Simulation summary

Task: estimate the r2SCAN+rVV10 result for glassy Si–Zr–O–N (32.3 at.% Si, 7.6 at.% Zr, 21.1 at.% O and 39.1 at.% N) (remark: a learned potential made the glass).
Answer: harmonic phonon specific heat at 100 K 0.180 J g⁻¹ K⁻¹, harmonic phonon specific heat at 150 K 0.308 J g⁻¹ K⁻¹, harmonic phonon specific heat at 200 K 0.421 J g⁻¹ K⁻¹, harmonic phonon specific heat at 250 K 0.518 J g⁻¹ K⁻¹, harmonic phonon specific heat at room temperature 0.598 J g⁻¹ K⁻¹ and harmonic phonon specific heat at 400 K 0.718 J g⁻¹ K⁻¹

Task: estimate the r2SCAN+rVV10 result for glassy Hf<sub>23.1</sub>Si<sub>7.1</sub>La<sub>3.7</sub>O<sub>66</sub> (remark: a learned potential made the glass).
Answer: harmonic phonon specific heat at 100 K 0.132 J g⁻¹ K⁻¹, harmonic phonon specific heat at 150 K 0.194 J g⁻¹ K⁻¹, harmonic phonon specific heat at 200 K 0.243 J g⁻¹ K⁻¹, harmonic phonon specific heat at 250 K 0.281 J g⁻¹ K⁻¹, harmonic phonon specific heat at room temperature 0.309 J g⁻¹ K⁻¹ and harmonic phonon specific heat at 400 K 0.347 J g⁻¹ K⁻¹

Task: estimate the r2SCAN+rVV10 result for glassy SiTe (atomic ratio Si:Te = 34:66) (remark: a learned potential made the glass).
Answer: harmonic phonon specific heat at 100 K 0.173 J g⁻¹ K⁻¹, harmonic phonon specific heat at 150 K 0.206 J g⁻¹ K⁻¹, harmonic phonon specific heat at 200 K 0.225 J g⁻¹ K⁻¹, harmonic phonon specific heat at 250 K 0.238 J g⁻¹ K⁻¹, harmonic phonon specific heat at room temperature 0.245 J g⁻¹ K⁻¹ and harmonic phonon specific heat at 400 K 0.254 J g⁻¹ K⁻¹

Q: What does r2SCAN+rVV10 give for glassy Hf<sub>17.7</sub>Ta<sub>13.4</sub>O<sub>68.9</sub> (remark: a learned potential made the glass)?
A: The harmonic phonon specific heat at 500 K is 0.330 J g⁻¹ K⁻¹ and the harmonic phonon specific heat at 600 K is 0.342 J g⁻¹ K⁻¹.

Task: estimate the r2SCAN+rVV10 result for glassy Na–O–K–Ba–Al–P (4.7 at.% Na, 63.9 at.% O, 5.3 at.% K, 3.1 at.% Ba, 1.7 at.% Al and 21.3 at.% P) (remark: a learned potential made the glass).
Answer: harmonic phonon specific heat at 500 K 0.819 J g⁻¹ K⁻¹ and harmonic phonon specific heat at 600 K 0.864 J g⁻¹ K⁻¹

Q: What does r2SCAN+rVV10 give for glassy Si<sub>20.8</sub>Al<sub>15.1</sub>O<sub>64.2</sub> (remark: a learned potential made the glass)?
A: The harmonic phonon specific heat at 100 K is 0.260 J g⁻¹ K⁻¹, the harmonic phonon specific heat at 150 K is 0.418 J g⁻¹ K⁻¹, the harmonic phonon specific heat at 200 K is 0.552 J g⁻¹ K⁻¹, the harmonic phonon specific heat at 250 K is 0.664 J g⁻¹ K⁻¹, the harmonic phonon specific heat at room temperature is 0.757 J g⁻¹ K⁻¹ and the harmonic phonon specific heat at 400 K is 0.895 J g⁻¹ K⁻¹.

Q: What does r2SCAN+rVV10 give for amorphous GeSe4 (remark: a learned potential made the glass)?
A: The harmonic phonon specific heat at 500 K is 0.314 J g⁻¹ K⁻¹ and the harmonic phonon specific heat at 600 K is 0.316 J g⁻¹ K⁻¹.